PbB₂S₄ in P2₁/c was studied in r²SCAN, where its convex hull distance ΔE_hull equals 0.0 meV/atom, its E_coh equals 4.43 eV per atom, its calculated density equals 4.44 g/cc and its formation energy per atom including spin-orbit coupling equals -0.532 eV per atom. Within r²SCAN+rVV10, C24H38N4NiO4P2S4 in P-1 is found to have a convex hull distance ΔE_hull of 173 meV/atom, an E_coh of 4.50 eV per atom and a calculated density of 1.44 g/cc. Within r²SCAN+U+rVV10, Fe₂InBr₈ in Cm is found to have a convex hull distance ΔE_hull of 91 meV/atom and a calculated density of 4.24 g/cc. Cs₂KCmCl₆ in Fm-3m was studied in r²SCAN+rVV10, where its convex hull distance ΔE_hull equals 25 meV/atom, its E_coh equals 3.92 eV per atom, its calculated density equals 3.61 g/cc, its net magnetic moment equals 7 μB per formula unit and its formation energy per atom including spin-orbit coupling equals -2.461 eV per atom. Within r²SCAN, LaCuOTe in P4/nmm is found to have a convex hull distance ΔE_hull of 9 meV/atom, an E_coh of 5.32 eV per atom, a calculated density of 7.02 g/cc and a formation energy per atom including spin-orbit coupling of -2.078 eV per atom. Na₃Ag₃ZnF₈ in R-3m was studied in r²SCAN, where its convex hull distance ΔE_hull equals 21 meV/atom, its E_coh equals 3.51 eV per atom and its calculated density equals 4.82 g/cc. Within r²SCAN, NaLuCr2O8 in I-4m2 is found to have a convex hull distance ΔE_hull of 0.0 meV/atom, an E_coh of 5.29 eV per atom and a calculated density of 4.67 g/cc. TlAg₃TiSe₄ in P-43m was studied in r²SCAN+rVV10, where its convex hull distance ΔE_hull equals 48 meV/atom, its E_coh equals 3.60 eV per atom, its calculated density equals 5.85 g/cc and its formation energy per atom including spin-orbit coupling equals -0.517 eV per atom. Within r²SCAN+rVV10, C₁₂H₁₂Br₂CdN₄O₆ in Fdd2 is found to have a convex hull distance ΔE_hull of 473 meV/atom, an E_coh of 4.53 eV per atom and a calculated density of 2.25 g/cc. Ra2PdH6 in Cmce was studied in r²SCAN, where its convex hull distance ΔE_hull equals 0.0 meV/atom, its E_coh equals 2.85 eV per atom, its calculated density equals 6.58 g/cc and its formation energy per atom including spin-orbit coupling equals -0.510 eV per atom. HgPdBr6 in C2/m was studied in r²SCAN+rVV10, where its convex hull distance ΔE_hull equals 55 meV/atom, its E_coh equals 2.08 eV per atom, its calculated density equals 5.84 g/cc and its formation energy per atom including spin-orbit coupling equals -0.322 eV per atom. CaAu(SeO₃)₂ in C2/c was studied in r²SCAN, where its convex hull distance ΔE_hull equals 88 meV/atom, its E_coh equals 3.97 eV per atom, its calculated density equals 5.32 g/cc and its formation energy per atom including spin-orbit coupling equals -1.210 eV per atom. CsK₃As₂O₅ in Cm was studied in r²SCAN, where its convex hull distance ΔE_hull equals 43 meV/atom, its E_coh equals 3.81 eV per atom and its calculated density equals 3.51 g/cc. Within r²SCAN+rVV10, LiPbPuCl₆ in P-31c is found to have a convex hull distance ΔE_hull of 59 meV/atom, an E_coh of 3.83 eV per atom, a calculated density of 4.55 g/cc and a formation energy per atom including spin-orbit coupling of -1.971 eV per atom. K₂TlCd₂F₇ in I4/mmm was studied in r²SCAN, where its convex hull distance ΔE_hull equals 26 meV/atom, its E_coh equals 3.55 eV per atom, its calculated density equals 5.00 g/cc and its formation energy per atom including spin-orbit coupling equals -2.525 eV per atom. Within r²SCAN, LiCa2InGe2 in Pnma is found to have a convex hull distance ΔE_hull of 0.0 meV/atom, an E_coh of 3.33 eV per atom and a calculated density of 4.28 g/cc. Within r²SCAN+U, BiFeO₃ in C2/m is found to have a convex hull distance ΔE_hull of 15 meV/atom, a calculated density of 8.42 g/cc and a formation energy per atom including spin-orbit coupling of -1.431 eV per atom. As measured, BiFeO3 (R3c) has a density of 8.37 g/cm³. LiDyO₂ in P2₁/c was studied in r²SCAN (remark: 4f levels left out), where its convex hull distance ΔE_hull equals 13 meV/atom and its calculated density equals 6.46 g/cc. Ag2Ti2P2S11 in Pnma was studied in r²SCAN+rVV10, where its convex hull distance ΔE_hull equals 0.0 meV/atom, its E_coh equals 4.06 eV per atom and its calculated density equals 3.45 g/cc. EuGeRuO₆ in P312 was studied in r²SCAN, where its convex hull distance ΔE_hull equals 0.0 meV/atom, its E_coh equals 5.22 eV per atom and its calculated density equals 6.32 g/cc. Within r²SCAN+rVV10, CsCuCl2 in R-3m is found to have a convex hull distance ΔE_hull of 145 meV/atom, an E_coh of 3.25 eV per atom and a calculated density of 2.47 g/cc. Within r²SCAN+U+rVV10, MgNiI₄ in P2/m is found to have a convex hull distance ΔE_hull of 15 meV/atom, a calculated density of 5.09 g/cc and a formation energy per atom including spin-orbit coupling of -0.721 eV per atom. Mg₂Ni₃O₈ in P6₃mc was studied in r²SCAN+U, where its convex hull distance ΔE_hull equals 115 meV/atom and its calculated density equals 4.63 g/cc. Within r²SCAN+rVV10, Fr₂SeBr₄Cl₂ in I4/mmm is found to have a convex hull distance ΔE_hull of 3 meV/atom, a calculated density of 5.00 g/cc and a formation energy per atom including spin-orbit coupling of -1.188 eV per atom. TlMnTiTe₃ in P2₁/m was studied in r²SCAN+rVV10, where its convex hull distance ΔE_hull equals 19 meV/atom, its E_coh equals 3.67 eV per atom, its calculated density equals 6.81 g/cc and its formation energy per atom including spin-orbit coupling equals -0.596 eV per atom. Ag₂PdF₆ in P-31m was studied in r²SCAN, where its convex hull distance ΔE_hull equals 0.0 meV/atom, its E_coh equals 3.12 eV per atom and its calculated density equals 5.68 g/cc. Within r²SCAN, Na₄Ca₂TiP₄ in Cc is found to have a convex hull distance ΔE_hull of 0.0 meV/atom, an E_coh of 3.39 eV per atom and a calculated density of 2.19 g/cc. Within r²SCAN+rVV10, KPrTe4 in P4/nbm (remark: 4f levels left out) is found to have a convex hull distance ΔE_hull of 0.0 meV/atom, a calculated density of 5.46 g/cc and a formation energy per atom including spin-orbit coupling of -1.130 eV per atom. Within r²SCAN, La₆Au₃N in P2₁/c is found to have a convex hull distance ΔE_hull of 69 meV/atom, an E_coh of 4.68 eV per atom, a calculated density of 8.26 g/cc and a formation energy per atom including spin-orbit coupling of -0.834 eV per atom. Within r²SCAN, Tl₂Ti₂O₇ in C2/m is found to have a convex hull distance ΔE_hull of 61 meV/atom, an E_coh of 5.16 eV per atom, a calculated density of 6.37 g/cc and a formation energy per atom including spin-orbit coupling of -2.098 eV per atom. Fr₂KLuCl₆ in Fm-3m was studied in r²SCAN+rVV10, where its convex hull distance ΔE_hull equals 0.0 meV/atom, its calculated density equals 4.34 g/cc and its formation energy per atom including spin-orbit coupling equals -2.509 eV per atom. Within r²SCAN+rVV10, RbAg₂NbCl₈ in P-1 is found to have a convex hull distance ΔE_hull of 90 meV/atom, an E_coh of 3.39 eV per atom and a calculated density of 3.44 g/cc.